At the DFT (r2SCAN) level, monoclinic Mg3Ta4O12F2 (C2/c) shows a net magnetic moment of 0.00 μB/formula unit.
At the DFT-PBEsol level, monoclinic Fe2Ni intermetallic (C2/m) shows a net magnetic moment of 5.35 μB/formula unit.
According to r2SCAN+rVV10, orthorhombic mercury zinc selenide HgZn3Se4 (Pmm2) has a net magnetic moment of 0.00 μB/formula unit.
At the DFT (r2SCAN) level, trigonal lithium hexafluoroplatinate(IV) (P-31m) shows a net magnetic moment of 0.00 μB/formula unit.
At the DFT (LDA) level, NiFe (Pm-3m) shows a net magnetic moment of 3.32 μB/formula unit.
According to DFT (r2SCAN), La4AgCd3 (Im-3m) has a net magnetic moment of 1.35 μB/formula unit.
At the DFT (r2SCAN) level, GdPt4In (F-43m) (remark: the magnetic order is undecided) shows a net magnetic moment of 7.09 μB/formula unit.
At the OFR2 level, tetragonal HfTiMn2Cu8Ga4 (I4/mmm) (remark: another spin order may be lower) shows a net magnetic moment of 8.11 μB/formula unit.
At the DFT (r2SCAN) level, hexagonal Ti2VNi12Al intermetallic (P-6m2) shows a net magnetic moment of 0.00 μB/formula unit.
According to DFT (r2SCAN), tetragonal titanium cobalt gallium boride Ti2Co5GaB2 (P4/mbm) has a net magnetic moment of 1.5 μB/formula unit.
According to DFT-PBEsol, cubic rubidium cobalt fluoride Rb2CoF6 (Fm-3m) has a net magnetic moment of 1.00 μB/formula unit.
At the r2SCAN+rVV10 level, tetragonal ScTa2C2N (P4/nmm) shows a net magnetic moment of 0.00 μB/formula unit.
At the r2SCAN+U level, monoclinic lithium titanium vanadium oxide Li2TiVO4 (P2/m) (remark: the magnetic order is undecided) shows a net magnetic moment of 0.00 μB/formula unit.
According to PBE+U, rhombohedral sodium iron fluoride Na5FeF8 (R-3m) (remark: another spin order may be lower) has a net magnetic moment of 5.00 μB/formula unit.
At the DFT (r2SCAN) level, Cu13MnGe3S16 (P-43n) shows a net magnetic moment of 0.00 μB/formula unit.
At the r2SCAN+rVV10 level, rhombohedral rhodium selenide Rh2Se3 (R-3c) shows a net magnetic moment of 0.00 μB/formula unit.
At the DFT-PBE level, hexagonal rubidium lithium chromium oxide RbLiCrO4 (P63) shows a net magnetic moment of 0.00 μB/formula unit.
At the DFT (r2SCAN) level, orthorhombic Hf2ZrCo intermetallic (Pnma) shows a net magnetic moment of 0.00 μB/formula unit.
According to revPBE+D3, LiCrGe2O6 (P21/c) (remark: in its own antiferromagnetic order) has a net magnetic moment of 0.00 μB/formula unit.
According to DFT (r2SCAN), orthorhombic Y3Co3Ni intermetallic (Cmcm) has a net magnetic moment of 0.00 μB/formula unit.
According to DFT (r2SCAN), Zr3Cu2P4 (R-3m) has a net magnetic moment of 0.00 μB/formula unit.
At the SCAN level, tetragonal niobium titanium oxide NbTiO4 (P4/mmm) (remark: another spin order may be lower) shows a net magnetic moment of 1.00 μB/formula unit.
At the DFT (r2SCAN) level, rhombohedral CaGe(BO3)2 (R-3) shows a net magnetic moment of 0.00 μB/formula unit.
According to r2SCAN+U+rVV10, monoclinic manganese(III) phosphate (P21/c) has a net magnetic moment of 0.00 μB/formula unit.
At the DFT-PBEsol level, Pt4AgCdP (P4/mmm) shows a net magnetic moment of 0.00 μB/formula unit.
According to DFT (r2SCAN), CuCrRuO6 (P-31c) has a net magnetic moment of 0.00 μB/formula unit.
According to DFT (LDA), tetragonal FeIr2Rh intermetallic (I-4m2) (remark: other calculations of this phase find no net moment) has a net magnetic moment of 2.08 μB/formula unit.
At the HSEsol level, K2Ra2BaO4 (R-3m) shows a net magnetic moment of 0.00 μB/formula unit.
According to DFT (r2SCAN), orthorhombic KPtAu intermetallic (Cmcm) has a net magnetic moment of 0.00 μB/formula unit.
At the r2SCAN+rVV10 level, orthorhombic chromium antimony trisulfide (Pnma) shows a net magnetic moment of 3.0 μB/formula unit.
According to DFT (r2SCAN), orthorhombic Na3Be2(N3)N2 (Aea2) has a net magnetic moment of 0.00 μB/formula unit.
At the hybrid DFT (HSE06) level, orthorhombic mercury zinc telluride HgZn2Te3 (Cmc21) shows a net magnetic moment of 0.00 μB/formula unit.